## BaLuCuTe2Se (Cmcm, No. 63)
r²SCAN+rVV10 results
number of 5p electrons per barium atom in filled states: 6.0
VBM-referenced center of mass of the occupied Ba 5p partial DOS: -13.54 eV
number of 5d electrons per lutetium atom in filled states: 2.0
number of 4f electrons per lutetium atom in filled states: 14
VBM-referenced center of mass of the occupied Lu 4f partial DOS: -5.30 eV
number of 3d electrons per copper atom in filled states: 9.8

## Ba6Pd2PtAu (R3, No. 146)
r²SCAN results
plasma frequency: 2.05 eV
r.m.s. Fermi speed: 3.10 ×10⁵ m/s
ρ_0λ product: 41.1 ×10⁻¹⁶ Ω m²
smallest intraband plasma frequency: 1.92 eV
largest principal value of ω_p: 2.27 eV
product of bulk resistivity and mean free path (ρ_0λ) along the optimal axis: 36.0 ×10⁻¹⁶ Ω m²

## PdPtAuBi (F-43m, No. 216)
r²SCAN results
PDOS(E_F) of palladium 4d orbitals per eV per atom of Pd: 0.32
PDOS(E_F) of platinum 5d orbitals per eV per atom of Pt: 0.41
PDOS(E_F) of gold 5d orbitals per eV per atom of Au: 0.13
PDOS(E_F) of bismuth 6s orbitals per eV per atom of Bi: 0.16
PDOS(E_F) of bismuth 6p orbitals per eV per atom of Bi: 0.41

## Mg2ZnF6 (Pnnm, No. 58), temp. 300 K
r²SCAN results
phonon frequency at which cumulative κ_lat reaches 50% of the total: 67 cm-1
phonon frequency at which cumulative κ_lat reaches 90% of the total: 219 cm-1

## ordered Pt2Sn0.5Si0.5 (R-3m, No. 166)
r²SCAN results
Fermi-level density of states g(E_F) in the presence of SOC: 0.19 per eV per atom

## NiAs-type rhodium monotelluride (10-10) with a tetragonal tantalum arsenide (001) overlayer
r²SCAN+rVV10 results
closest atomic contact across the interface: 2.47 angstrom

## Ba5BiAt5 (C2/m)
r²SCAN+rVV10 results
V/N: 48.3 Å^3/atom

## SrSb2 (Cmm2, No. 35)
r²SCAN+rVV10 results
unscreened Drude plasma energy: 2.08 eV
lowest plasmon energy ħω_pl: 13.59 eV
solar absorptivity of the opaque material: 53 %
visible light transmittance of a 10 nm film: 25 %
hyperbolic bandwidth: 0.00 eV
average interband ε₂ between 800 and 2500 nm: 19